1. MgHfZnIn [Pmmm]: r2SCAN perceptual lightness L* 77, redness (a*) 1, b* 2, C* (CIELAB color) 2